Simulation summary

Sr3Ca2Bi2O2 (space group P-4m2, #115) / r2SCAN+D3(BJ) (remark: doubtful: it includes the strain energy of another functional's geometry) / formation enthalpy -1.99 eV per atom
PtAsP (space group P2_13, #198) / r2SCAN + SOC / energy separation of the spin-split valence bands 50 meV / spin-orbit-induced spin splitting in the conduction band 0.00 meV
Y2ScCu3O6 (space group C2/m) / WC (remark: doubtful: it includes the strain energy of another functional's geometry) / formation enthalpy -2.41 eV per atom
RbLiHfO3 (space group Cmcm, #63) / DFT-r2SCAN / conduction-band effective mass along c 0.47 mₑ / me* along a 0.74 mₑ
K2NaAlO3 (space group C2/m, #12) / DFT-HSE06 / calculated bandgap 4.54 eV
Ag2In (space group Pnma), (010) surface, 6.3 Å film / DFT-PBEsol / electron work function 4.14 eV
scandium sesquiselenide (space group R-3, #148) / B3LYP / calculated bandgap 2.23 eV; vs experiment: Sc2Se3 (Fddd): band gap = 2.13 eV
HfNbZnIn (space group P4mm, #99) / DFT-PBEsol / bulk modulus B0 131 GPa
Hg3AsS4Br (space group P6_3mc, #186) / DFT-r2SCAN / formation enthalpy -0.28 eV per atom
ordered Mg0.75Hg0.25Se (space group R-3m, #166) / DFT-r2SCAN / lowest optical phonon frequency at Γ (imaginary shown as negative) -34.75 cm-1
NiSb(10-11)/rhombohedral MoS2(0001) / r2SCAN+rVV10 / shortest film–substrate distance 2.12 Å / interface dipole Δ -0.479 eV
C16H12CdN10S2 (space group P-1, #2) / r2SCAN+rVV10 / bulk modulus B0 15 GPa
Y4Sb2PTe (space group P2/m, #10) / r2SCAN+rVV10 / worst-axis resistivity scaling figure of merit ρ0 × λ 30.2 ×10⁻¹⁶ Ω m²
Ca5P8 (space group C2/m), at 600 K / DFT-r2SCAN / intragranular κ_lat along the a axis (grain size 100 nm) 1.9 W/mK / grain-interior phonon thermal conductivity parallel to b at 100 nm grain size 1.9 W/mK / intragrain lattice thermal conductivity along c for a grain size of 100 nm 2.3 W/mK
Ag(111)/Re-terminated ReB2(0001) (rhenium diboride type) stack / r2SCAN+rVV10 / reversible work per unit area to separate the interface into two free surfaces 2.82 J m⁻² / metal–substrate work of adhesion Wa (not exceeding 2σ_metal) 2.48 J m⁻² / contact angle (CA) 0 deg / interface spacing 2.50 Å
Sr3Lu4O9 (space group R3, #146), at 600 K / DFT-r2SCAN / lattice thermal conductivity κL 2.2 W/mK / lattice contribution to thermal conductivity in the isotopically pure limit 2.2 W/mK / κ_lat (grain size 100 nm) 1.8 W/mK / lattice thermal diffusivity αL 0.87 mm²/s / constant-volume heat capacity 2.58 MJ/(m³ K) / anharmonic phonon line width in % of frequency (heat-capacity-weighted average) 7.1
BaSF (space group C2/m, #12), negative charge carriers (e⁻) / r2SCAN + SOC / thermoelectric power at 900 K and a carrier density of 1e+18 cm⁻³ -787 uV/K / thermoelectric power at 900 K and a carrier density of 1e+19 cm⁻³ -589 uV/K / thermoelectric power at 900 K and a carrier density of 1e+20 cm⁻³ -391 uV/K / thermoelectric power at 900 K and a carrier density of 1e+21 cm⁻³ -194 uV/K
Li2Tl2Se3S (space group C2, #5) / r2SCAN+rVV10 / principal component of the electric field gradient at the lithium site -0.055 ×10²¹ V/m² / lithium electric field gradient (EFG) asymmetry parameter 0.07 / absolute value of the nuclear quadrupole coupling constant of lithium 0.053 MHz / frequency of the uppermost Li NQR line 0.026 MHz / principal component of the electric field gradient at the thallium site -1.85 ×10²¹ V/m² / thallium electric field gradient (EFG) asymmetry parameter 0.25
LaTlO3 (space group P6_3/mmc, #194), on the lattice of LaInO3 / DFT-r2SCAN / lowest optical phonon frequency at Γ (imaginary shown as negative) -46.50 cm-1 / mean clamped-ion dielectric constant 4.852 / isotropically averaged refractive index n(λ → ∞) 2.203 / birefringence (ne − no) -0.010
Ru4CoNi3 (space group Imm2, #44) / DFT-PBEsol / magnetic moment 0.13 μB per atom
SrLa3Rh8 (space group R3m) / DFT-r2SCAN / 5d-projected electron count per La site in the occupied bands 2.2 / occupied La 5d band center relative to the Fermi level -2.47 eV / 4f-projected electron count per La site in the occupied bands 0.2 / occupied La 4f band center relative to the Fermi level -1.67 eV / 4d-projected electron count per Rh site in the occupied bands 8.3 / occupied Rh 4d band center relative to the Fermi level -2.17 eV
Sr2CuIn7 (space group P-4m2, #115) / DFT-r2SCAN / wavelength at the reflectance minimum 520 nm / reflectivity at the dip wavelength 58 %
β-La2WO6 (space group P2_12_12_1, #19), O-site N, site 4a at 0.0 0.29 0.82 / r2SCAN with HSE06 band edges / PL band width W(300 K) for electron capture by the 0 state 0.67 eV
CaPtGa5 (space group P4/mmm) / DFT-r2SCAN / formation enthalpy -0.49 eV per atom
wurtzite gallium(III) nitride (space group P6_3mc, #186), Ga-site C paired with Ga-site Al / DFT-r2SCAN / minimum computed energy of the pair at 4.5 Å relative to the pair at its shortest separation (total charge +1) -0.09 eV
Fe2ZrO4 (space group I-4) / DFT-r2SCAN / rigidity modulus 57 GPa / modulus of elasticity in tension 156 GPa
La4PtSe3 (space group Cmmm), +0.5% uniaxial strain along [010] / v2-sregTM / DOS near EF (about ±0.2 eV) 0.674 states/eV per atom
KAgFeCl5 (space group C2/c, #15) / r2SCAN+U+rVV10 / 3p-projected electron count per Cl site in the occupied bands 5.6 / occupied Cl 3p band center relative to the valence band maximum -3.14 eV
Fe2Pt5Ni7 (space group P4/mmm, #123), Ni-site Zn (site 3 of 4), 14.3% Zn / TM / DOS near EF (about ±0.4 eV) 0.986 states/eV per atom / spin polarization ratio near the Fermi energy -44.95 % / net spin magnetic moment per cell 11.1 Bohr magnetons / maximum site-projected spin moment 2.863 Bohr magnetons
MoPt2-type VPt2 / DFT-PBEsol / electrical resistivity at 300 K 13.4 micro-ohm cm
ordered CdTe0.5Se0.5 (space group I-42d, #122) / r2SCAN+rVV10 / average volume per atom 31.4 Å³ per atom
RbKAuAs (space group Ama2, #40) / r2SCAN+rVV10 / energy above hull (E_hull) 6 meV/atom / cohesive energy 2.74 eV per atom / crystallographic density Dx 5.43 g/cm3 / formation energy per atom including spin-orbit coupling -0.584 eV per atom